DFT results

At the HSE06 level, W2Co (Cmcm) shows a theoretical bandgap of 0.00 eV.
At the r2SCAN+U level, LiVO2 (C2/m) shows a volume of 8.9 Å³ per atom.
According to r2SCAN+rVV10 with HSE06 band edges, a selenium-on-tellurium antisite in Zn2TeSe (Cm) (Wyck. 2a, frac. coords. 0.68 0 0.54, most defect-favoring growth limit) has a formation energy for EF in the middle of the band gap of 0.12 eV.
At the r2SCAN level, La2ZnGa (Fm-3m) shows a B0 of 52 GPa.
At the r2SCAN+rVV10 level, beta-TeO2 (Pbca) shows a zz component of the Te electric-field-gradient tensor in its principal axis system of -49.4 ×10²¹ V/m² and an EFG asymmetry (Te) of 0.26.
At the r2SCAN, against HSE06's band edges level, N on O's site in MgO2 (Pa-3) shows a donor ionization energy of 4.60 eV, a deepest defect transition level, from the nearer of the VBM and CBM of 2.94 eV, an acceptor transition level relative to the valence band maximum of 2.94 eV, a classical capture barrier of 0.19 eV and a peak position of the acceptor luminescence band of 1.27 eV.
At the r2SCAN+rVV10 with HSE06 band edges level, a lanthanum substitutional on strontium in Sr2MgAs2 (Cmc21) (Wyck. 4a, frac. coords. 0 0.04 0, most defect-favoring growth limit) (remark: further charges may be stable) shows a defect formation energy at the valence band maximum (q = +1) of -0.84 eV and a defect formation energy at the valence band maximum (q = 0) of 0.98 eV.
According to r2SCAN+U, Fe7(AsO4)6 (P-1) has a B0 of 102 GPa.
According to r2SCAN, NdPdSb (P63/mmc) has a volume of 24.4 Å³ per atom.
According to r2SCAN, YZr3Ni5Sb5 (P1) has a theoretical EP at the smallest direct gap of 0.03 eV.
At the r2SCAN level, cubic Ti2C shows a shear modulus of 80 GPa and a Young's modulus of elasticity of 203 GPa.
At the r2SCAN level, Ti8ON7 (Fm-3m) shows a theoretical bandgap of 0.00 eV.
At the derived from HSE06, and from the study of self-trapping (r2SCAN, with the carrier's self-interaction removed), with any spin-orbit correction level, Na4Al3HSi3O12 (P-43n) shows a theoretical conduction band minimum relative to the small hole polaron level, with any spin-orbit correction to Eg of 3.20 eV.
According to r2SCAN, Pt9Ga3B4 (P-62c) has an average interband dielectric loss factor ε″ over the 800–2500 nm band of 31.
According to r2SCAN+U, Sr4NiO6 (R-3c) has a Fröhlich α (electrons) of 4.27, an e⁻ polaron binding energy of 231 meV and an average longitudinal optical (LO) phonon energy of 51 meV.
At the HSE06 + SOC level, Hf2TiPd4As4 (Pm) shows an intrinsic σ/τ along the most conductive axis at 300 K of 24 ×10¹⁸ per Ω m s, an intrinsic σ/τ along the most conductive axis at 600 K of 26 ×10¹⁸ per Ω m s, an intrinsic σ/τ along the most conductive axis at 900 K of 31 ×10¹⁸ per Ω m s, an undoped σ/τ along the second-best conducting axis at 300 K of 12 ×10¹⁸ per Ω m s, an undoped σ/τ along the second-best conducting axis at 600 K of 15 ×10¹⁸ per Ω m s and an undoped σ/τ along the second-best conducting axis at 900 K of 17 ×10¹⁸ per Ω m s.
At the r2SCAN level, ZrPt5P (P4/mmm) shows a Zr 4d contribution to N(EF) in states per eV per Zr atom of 0.23, a Pt 5d contribution to N(EF) in states per eV per Pt atom of 0.27 and a P 3p contribution to N(EF) in states per eV per P atom of 0.35.
According to r2SCAN, PdP2O6 (Pmna) has a distance to the convex hull of 0.0 meV/atom, an atomisation energy per atom of 4.97 eV atom⁻¹ and a density of 3.59 g/cm3.
At the r2SCAN level, Ta2NbIr (P42/mmc) shows a nearest-neighbour Nb–Nb distance of 2.55 angstrom, a nearest-neighbour Ta–Ta distance of 2.57 angstrom and a NN Ta–Ir separation of 2.86 angstrom.
According to r2SCAN+U, tetragonal La2CoO4 (I4/mmm) has a zz component of the La electric-field-gradient tensor in its principal axis system of -17.0 ×10²¹ V/m², an EFG asymmetry (La) of 0.00, a La quadrupolar coupling magnitude of 84.7 MHz, a highest La NQR frequency of 18.2 MHz, a zz component of the Co electric-field-gradient tensor in its principal axis system of -11.3 ×10²¹ V/m² and an EFG asymmetry (Co) of 0.00.
According to r2SCAN, Sc3ZnGa2 (P-3m1) has a shear modulus of 46.7 GPa, a Young's modulus of elasticity of 118 GPa, a Poisson's ratio σ of 0.27, a density of 5.08 g/cm3, a bulk modulus of elasticity of 84.8 GPa and an AU of 2.9.
According to r2SCAN, AcPdO3 (Pnma) has an E_f of -2.15 eV atom⁻¹.
According to r2SCAN, MnFeN2 (R3m) has a total magnetic moment per atom of 0.00 Bohr magnetons per atom.
According to r2SCAN, Ru3Ni3Ge2Si2 (Cm) (+1% biaxial strain in the (010) plane) has a cell parameter a of 12.52 angstrom, a lattice parameter b of 3.800 angstrom, a lattice constant c of 6.991 angstrom, a density of 8.155 g/cm3, a ⟨dNN⟩ of 2.359 angstrom and a smallest first-neighbour distance of ruthenium of 2.392 angstrom.